First-principles data

Mn(SeO3)2 (P21/c), at 600 K | r2SCAN+U | lattice thermal conductivity within one 100 nm grain (a): 5.7 W/(m K) | lattice thermal conductivity within one 100 nm grain (b): 2.5 W/(m K) | lattice thermal conductivity within one 100 nm grain (c): 4.1 W/(m K)
TiSn3O8 (Immm), ε_biax = -1% in the (001) plane | GGA-PBEsol (remark: doubtful) | mean electron mass: 1.06 electron masses
B2 CuZn(211) surface | r²SCAN | surface energy: 1.4 J/m²
YSc2Ru3 (P4/mmm) | r²SCAN | mean interband ε2 from 800 to 2500 nm: 11
TaV4Mo5 (P4/mmm) | r²SCAN | colour CIELAB (L*): 81 | colour CIELAB (a*): -2 | colour CIELAB (b*): 3 | colour CIELAB (C*): 3
alpha-HfW2O8 | r²SCAN | strongest infrared line: 756 cm-1 | strongest infrared line's intensity: 5601 km/mol | total infrared intensity: 13150 km/mol | highest polar longitudinal frequency: 1038 cm-1
CaPt2InGe (P4/nmm) | r²SCAN | width of hyperbolic range: 0.00 eV | mean interband ε2 from 800 to 2500 nm: 34
Lu2MnCo2 (Immm) | HSE (remark: doubtful: it relaxed to a cell whose proportions differ from the given one's by over 8%) | lowest optical phonon at the zone centre (negative if imaginary): -185.2 cm⁻¹